Simulation summary

At the HSE06, on r²SCAN+rVV10's cells level, Rb₂LiInBr₆ (Fm3̄m) shows a HSE06 bandgap pressure coefficient dE_g/dP of 41.8 meV per GPa.